Computed values

Crystal & Space group & System & Functional & Remark & Result \\
\hline
monoclinic HfTa$_{6}$Mo$_{2}$ & C2/m & - & r2SCAN & - & imaginary part of the interband dielectric function at 0.5 eV 104; imaginary part of the interband dielectric function at 0.75 eV 58; imaginary part of the interband dielectric function at 1 eV 35; imaginary part of the interband dielectric function at 1.25 eV 28; imaginary part of the interband dielectric function at 1.5 eV 23; imaginary part of the interband dielectric function at 2 eV 17 \\
Sc6FePd2 & P-62m & (11-21) surface & r2SCAN & - & surface formation energy 1.30 J m-2 \\
triclinic Sb$_{2}$O(SO$_{4}$)(TeO$_{3}$) & P$\bar{1}$ & electrons & HSE06 with spin–orbit coupling & - & (S²σ/τ)_max at T = 300 K 10 ×10¹⁰ W/(m K² s); (S²σ/τ)_max at T = 600 K 14 ×10¹⁰ W/(m K² s); (S²σ/τ)_max at T = 900 K 15 ×10¹⁰ W/(m K² s) \\
rhombohedral Ga$_{5}$PBi$_{2}$Sb$_{2}$ & R3m & - & HSE06 & - & electronic density of states near the Fermi level (within about 0.2 eV) 0.029 states/eV per atom \\
TeS2 & P-3m1 & - & HSE06 & - & calculated band gap E$_{g}$ 0.62 eV \\
tetragonal YbCu$_{4}$Al$_{8}$ & I4/mmm & - & r2SCAN & - & imaginary part of the interband dielectric function at 0.5 eV 89; imaginary part of the interband dielectric function at 0.75 eV 59; imaginary part of the interband dielectric function at 1 eV 55; imaginary part of the interband dielectric function at 1.25 eV 47; imaginary part of the interband dielectric function at 1.5 eV 39; imaginary part of the interband dielectric function at 2 eV 34 \\
NiAs-type NiPo & - & - & r2SCAN & - & resistivity–mean free path product along the worst axis 10.2 ×10⁻¹⁶ Ω m² \\
F-43m GaP(100) on Cmcm NaAlF4(010) & - & - & r2SCAN+rVV10 with HSE06 band edges & - & valence band offset of the film with respect to the substrate 5.40 eV; conduction band offset of the film with respect to the substrate -1.68 eV \\
tetragonal NbGe$_{2}$ & I4/mmm & on the lattice of VGe2 & mBEEF & - & electronic density of states near the Fermi level (within about 0.2 eV) 0.277 states/eV per atom; average Fermi velocity 7.419 10⁵ m/s \\
Cs3Mg2Cl7 & I4/mmm & - & r2SCAN+rVV10 & - & constant-volume specific heat capacity at 298 K 0.411 kJ/(kg K) \\
rhombohedral RbNaTlSb & R3m & - & r2SCAN+rVV10 & - & volume per atom 36.5 Å^3/atom \\
monoclinic TaVO$_{4}$ & C2/m & - & r2SCAN+U & - & u$_{rms}$(O) along a at 298 K 0.081 Å; u$_{rms}$(O) along b at 298 K 0.084 Å; O c-axis RMS displacement at 298 K 0.079 Å \\
Pt2AuSn4 & R-3m & - & LDA & - & electronic density of states near the Fermi level (within about 0.2 eV) 0.331 states/eV per atom \\
triclinic Yb(SeO$_{3}$)F & P$\bar{1}$ & - & r2SCAN & - & hole effective mass m$_{h}$* at 27° from the (100) normal 1.4 mₑ; hole mass m$_{h}$ at 19 degrees from [1$\bar{1}$$\bar{1}$] 2.5 mₑ; hole mass m$_{h}$ at 16 degrees from [01$\bar{1}$] 9.9 mₑ \\
ScRuCu2 & P4/mmm & - & r2SCAN & - & heat of formation -0.20 eV atom⁻¹ \\
tetragonal CaCr$_{2}$Bi$_{2}$ & I4/mmm & - & r2SCAN & - & heat of formation -0.15 eV atom⁻¹ \\
cubic MgCo$_{2}$ & Fd$\bar{3}$m & - & r2SCAN+DMFT at 600 K with a fixed double counting & - & light transmittance τ$_{v}$ (metal film, thickness 10 nm, DMFT) 26 %; paramagnetic gap from the DMFT optics calculation 0.0 eV; conductivity spectral weight from 0 to 0.5 eV in DMFT, normalised to its band-theory value 104 %; DMFT absorption coefficient at 5000 nm 34.0 per μm; reflectance at a wavelength of 5000 nm from dynamical mean-field theory 87 %; share of incident solar energy absorbed by a flat surface in DMFT 35.4 % \\
HfZrO$_{4}$ & P$\bar{1}$ & F$_{\mathrm{O}}$, site 2i at 0.43 0.17 0.34 & r2SCAN with HSE06 band edges & further charges may be stable & photoluminescence linewidth at 300 K for recombination of a valence-band hole with the defect in charge state 0 0.56 eV \\
tetragonal CsKEu$_{2}$Sb$_{2}$ & P4mm & - & r2SCAN+rVV10 & - & average Cs Bader charge 0.67 e; average K Bader charge 0.77 e; average Eu Bader charge 1.21 e; average Sb Bader charge -1.93 e \\
orthorhombic Cd$_{3}$Be$_{2}$O$_{5}$ & Cmcm & - & r2SCAN & - & theoretical density 5.98 g/cm3; signed distance to the hull of all other phases (positive above) 237 meV per atom; cohesive energy per atom 4.21 eV atom⁻¹ \\
orthorhombic La$_{5}$RuSi$_{2}$ & Pbam & - & r2SCAN & - & N_5d(E$_{F}$) of La in states/(eV·La atom) 0.96; N_4f(E$_{F}$) of La in states/(eV·La atom) 0.091; N_4d(E$_{F}$) of Ru in states/(eV·Ru atom) 0.28; N_3p(E$_{F}$) of Si in states/(eV·Si atom) 0.21 \\
L12 Ni3Fe & Pm-3m & Cd substituting for Ni, 1 in 24 & AM05 & - & electronic density of states near the Fermi level (within about 0.4 eV) 0.946 states/eV per atom; DOS spin polarization near E$_{F}$ -62.78 %; highest spin magnetic moment among all atomic sites 2.832 μB \\
orthorhombic Mg$_{8}$Ag$_{2}$Sn & Imm2 & - & r2SCAN & - & minimum magnesium–silver bond distance d$_{min}$ 2.77 Å; minimum magnesium–tin bond distance d$_{min}$ 2.90 Å \\
Sc2Fe3Ga4 & Fmmm & - & r2SCAN & - & magnetic moment per atom 0.57 μB per atom \\
triclinic C$_{2}$H$_{9}$ClFeN$_{3}$O$_{3}$S & P$\bar{1}$ & - & r2SCAN+rVV10 & - & minimum oxygen–hydrogen bond distance d$_{min}$ 0.98 Å; minimum nitrogen–hydrogen bond distance d$_{min}$ 1.04 Å; minimum carbon–hydrogen bond distance d$_{min}$ 1.09 Å; minimum oxygen–nitrogen bond distance d$_{min}$ 1.17 Å; minimum iron–nitrogen bond distance d$_{min}$ 1.63 Å; minimum carbon–sulfur bond distance d$_{min}$ 1.83 Å \\
trigonal YZrTiN$_{3}$ & P3m1 & - & PBEsol & - & heat of formation -1.85 eV atom⁻¹ \\
ZnTa2O6 & Pbcn & N on O's site, site 8d at 0.24 0.21 0.07, in the growth that favours it most & r2SCAN with HSE06 band edges & - & E$_{form}$ at the VBM (q = +1) 1.12 eV; E$_{form}$ at the VBM (q = 0) 2.54 eV; E$_{form}$ at the VBM (q = -1) 4.12 eV \\
tetragonal Ba$_{2}$CuScO$_{4}$ & P4/mmm & - & r2SCAN with spin–orbit coupling & - & valence-band spin splitting 0.00 meV; valence-band spin-splitting coefficient α 0.00 eV Å; spin splitting Δ$_{CB}$ 0.00 meV; spin-splitting strength α in the conduction band 0.00 eV Å \\
tetragonal La$_{3}$Ni$_{4}$P$_{4}$O$_{2}$(001) surface & I4/mmm & outermost layer a half-occupied layer of O, subsurface La & r2SCAN & - & work function Φ 5.00 eV \\
tetragonal LiAg$_{3}$Br$_{4}$ & I$\bar{4}$2m & Cd$_{\mathrm{Li}}$, 1 in 4 & LDA & doubtful: it includes the strain energy of another functional's geometry & substitutional energy 3.13 eV \\
rhombohedral Mg$_{4}$ZnTa$_{3}$N$_{8}$ & R$\bar{3}$m & - & r2SCAN & - & principal component of the electric field gradient at the zinc site 0.70 ×10²¹ V/m²; EFG asymmetry parameter η at the Zn site 0.00; abs(C$_{Q}$) for Zn 2.06 MHz; maximum zinc nuclear quadrupole resonance (NQR) frequency 0.617 MHz; principal component of the electric field gradient at the tantalum site 10.1 ×10²¹ V/m²; EFG asymmetry parameter η at the Ta site 0.48 \\
antifluorite Be$_{2}$C & - & - & DD-PBE0 & - & calculated band gap E$_{g}$ 2.03 eV \\